Calculated properties

| Compound | Symmetry | Functional | Result |
|---|---|---|---|
| VMn₂Au | P4/mmm, tetragonal | DFT-r2SCAN | cell volume V (Z = 1) 61.00 Å³; volume per atom 15.25 Å³ |
| rock-salt InP | Fm-3m | DFT (LDA) | unit-cell volume 159.5 Å³; number of formula units Z 4; volume per atom 19.93 Å³ |
| 4H-silicon carbide | P6₃mc, hexagonal | MACE-MPA-0 (machine-learned potential) | unit cell volume 84.64 Å³; number of atoms in the cell 8; volume per atom 10.58 Å³ |
| K2PdClBr3 | Amm2 | vdW-DF3-opt1 | unit cell volume (Z = 2) 429.9 Å³; volume per atom 30.71 Å³ |
| Cd4S3Se | I4/mmm | DFT-r2SCAN | unit cell volume 335.3 Å³; number of formula units Z 2 |
| Na₃Sn₂GeP₃ | Cm, monoclinic | r2SCAN+rVV10 | unit cell volume (18 atoms) 436.9 Å³ |
| Sr3BiSe4 | I4/mmm | r2SCAN+rVV10 | volume of the unit cell 480.0 Å³; number of atoms in the cell 16; volume per atom 30.00 Å³ |
| BiGaTe2 | R3m | DFT-r2SCAN | unit cell volume (hexagonal axes, Z = 3) 407.5 Å³ |
| Mg₂InN | Cmcm, orthorhombic | PET-MAD-S 1.6 (machine-learned potential) | unit-cell volume (16 atoms) 270.2 Å³ |
| Rh₃AgCu₄ | P2/m, monoclinic | DFT-PBEsol | unit cell volume (8 atoms) 103.4 Å³; volume per atom 12.92 Å³ |
| Si₂GeO₆ | C222, orthorhombic | PBEsol+D3(BJ) | unit cell volume (18 atoms) 259.3 Å³ |
| In2SiO5 | P21/c | DFT-r2SCAN | unit-cell volume (32 atoms) 370.9 Å³ |